W5Pt [Cmmm, no. 65]; BEEF-vdW; unit cell volume (Z = 2): 194.0 Å³
Fr3LaCl6 [P42/m, no. 84]; r²SCAN+rVV10; unit cell volume: 726.2 Å³; number of atoms in the cell: 20
CdInAsS [R3m, no. 160]; r²SCAN; unit cell volume (hexagonal axes, 12 atoms): 324.7 Å³; volume per atom: 27.06 Å³
SrHg2Sn2 [I4/mmm]; rev-vdW-DF2; unit-cell volume: 301.0 Å³; number of formula units Z: 2; volume per atom: 30.10 Å³
ZnGaN2 [P-4m2]; HSE06; unit cell volume: 46.73 Å³; number of formula units Z: 1
Ta2BSe2 [R-3m]; r²SCAN+rVV10; unit cell volume (hexagonal axes, 15 atoms): 267.0 Å³
TiOCl [Pmmn, no. 59]; r²SCAN+D3(BJ); conventional cell volume: 96.14 Å³; number of atoms in the cell: 6
Pt2PdGe4 [R-3m, no. 166]; SevenNet-0 (machine-learned potential); cell volume (hexagonal axes): 382.6 Å³; number of atoms in the cell: 21
InGaSe2 [P-6m2, no. 187]; r²SCAN+rVV10; unit cell volume: 216.2 Å³; number of formula units Z: 2
CsIn2Sb2 [I4/mmm, no. 139]; r²SCAN+rVV10; cell volume V (10 atoms): 368.6 Å³
LaGd4Y3O8Te2F4 [P4mm, no. 99]; HSE06; cell volume V (22 atoms): 365.9 Å³
C49 HfGe2; r²SCAN; conventional cell volume (12 atoms): 213.5 Å³; volume per atom: 17.79 Å³
GaAl5As4Sb2 [Cm, no. 8]; optPBE-vdW; cell volume V: 624.2 Å³; number of formula units Z: 2; volume per atom: 26.01 Å³
MgCN2 [R-3m, no. 166]; HSE06; unit cell volume (hexagonal axes, Z = 3): 130.9 Å³
Nb2WO6 [P42/mnm, no. 136]; optB86b-vdW; volume of the conventional unit cell: 208.4 Å³; number of formula units Z: 2
NiZr8As4Te8 [R3m]; r²SCAN; cell volume (hexagonal axes, Z = 3): 1668 Å³; volume per atom: 26.47 Å³
CsPbGaCl6 [P312, no. 149]; MACE-MPA-0+D3(BJ) (machine-learned potential); cell volume V: 315.2 Å³; number of atoms in the cell: 9
K5AgO2Po [P4/mmm, no. 123]; PET-MAD-S 1.6 (machine-learned potential); unit cell volume: 272.0 Å³; number of formula units Z: 1
2H-WS2 [P63/mmc, no. 194]; optB88-vdW; unit cell volume (6 atoms): 109.9 Å³
GaAlSb2 [P3m1]; PET-OMat-S (machine-learned potential); cell volume V: 482.3 Å³; number of atoms in the cell: 16
PtAgCu2 [I-4m2, no. 119]; MACE-MPA-0 (machine-learned potential); volume of the unit cell (Z = 2): 115.7 Å³
Sc2RuCuGa4 [Amm2]; r²SCAN; cell volume: 260.2 Å³; number of formula units Z: 2
Cs2Na3TlO4 [Ibam, no. 72]; r²SCAN; cell volume V (Z = 4): 800.8 Å³; volume per atom: 20.02 Å³
BiN3S4Cl4 [P-1, no. 2]; r²SCAN+rVV10; unit cell volume: 569.8 Å³; number of atoms in the cell: 24; volume per atom: 23.74 Å³